First-principles data

According to r²SCAN, Cu4 Sc3 Sn2 (P$\bar{6}$2m) has a G of 49.0 GPa, a modulus of elasticity of 126 GPa, a Poisson's ratio of 0.29, a D$_{calc}$ of 6.49 g/cc, a bulk modulus (K) of 97.6 GPa and an A^U of 0.20.

According to r²SCAN, H2 Mn1 O6 Pu1 (Cm) has a Mn-site μ$_{spin}$ magnitude (incl. SOC) of 2.43 μ_B, a Pu-site μ$_{spin}$ magnitude (incl. SOC) of 1.87 μ_B and a net spin moment with SOC of 4.88 μB per formula unit.

At the r²SCAN level, Al5 Ir1 La1 Rh1 (Imm2) (remark: metallic, and in good metals electrons carry most of the heat) shows a B/G of 2.05, a longitudinal sound velocity of 5.03 km/s, a transverse acoustic velocity of 2.74 km/s, an average sound velocity of 3.05 km/s, a characteristic Debye temperature Θ of 344 K and a minimal lattice thermal conductivity (k$_{min}$) of 0.84 W/(m·K).

According to GGA-PBEsol, Au1 Fe1 Pd2 (P4/mmm) (remark: doubtful) has an average electron speed at the Fermi level of 4.637 10⁵ m/s.

At the HSE06+SOC level, CaCuScSeS2 (Cmcm) shows a Seebeck coefficient at zero doping and 900 K with 1/τ(E) ∝ DOS(E) of -242 uV/K.

At the r²SCAN level, Co3 Mo4 (P6/mmm) shows an average volume of molybdenum atoms by Bader partitioning of 14.8 Å³ and an average volume of cobalt atoms by Bader partitioning of 11.7 Å³.

According to r2SCAN with HSE06 band edges, Mo on V's site in BaAg2MgV2O8 (P-3) has a (+/0) donor level above the valence band of 3.43 eV, a (+/0) donor level below the conduction band of 1.00 eV, a (0/-) acceptor level above the valence band of 3.76 eV and a (0/-) acceptor level below the conduction band of 0.67 eV.

According to r2SCAN+rVV10 with HSE06 band edges, a calcium magnesium nitride (10$\bar{1}$1) [P$\bar{3}$m1]/SrAgP(10$\bar{1}$2) [P6$_{3}$/mmc] heterostructure has a VBM of CaMg$_{2}$N$_{2}$ relative to SrAgP of -1.40 eV and a CBM of CaMg$_{2}$N$_{2}$ relative to SrAgP of 0.96 eV.

At the HSE06 level, a native Si interstitial (Si$_\text{i}$) in HP-clinoenstatite MgSiO$_{3}$ shows a (0/-) acceptor level above the valence band of 5.10 eV, a (0/-) acceptor level below the conduction band of 1.53 eV, a (-/2-) double acceptor level above the valence band of 5.93 eV and a (-/2-) double acceptor level below the conduction band of 0.70 eV.

According to HSE06, glassy Ge–Sb–Te (17 at.% Ge, 18 at.% Sb and 65 at.% Te) (remark: a learned potential made the glass) has a calculated band gap (tail states excluded) of 1.269 eV.

At the r2SCAN+rVV10 level, Cd1 Ga4 S1 Sb4 (R3m) (T/K = 300) shows a κ$_{lat}$ of 13 W/(m·K), an isotopically pure κ$_{ph}$ of 13 W/(m·K), a κ$_{ph}$ with boundary scattering for 100 nm grains of 5.4 W/(m·K), a lattice thermal diffusivity α$_{L}$ of 9.0 mm²/s, a volumetric heat capacity at constant volume of 1.41 MJ/(m³ K) and a specific-heat-weighted anharmonic phonon linewidth in percent of frequency of 0.80.

At the MACE-MPA-0 (machine-learned potential) level, Nb3Ru5Co4 (Pmmm) shows a Hill-averaged shear modulus G$_{H}$ of 90.95 GPa, a polycrystalline Young's modulus (Hill) of 242.9 GPa, a VRH Poisson's ratio of 0.335, a longitudinal wave speed c$_{L}$ in a polycrystal of 5.975 km/s, a transverse sound velocity v$_{t}$ of the polycrystalline aggregate of 2.975 km/s and a Θ$_{D}$ (elastic) of 415.0 K.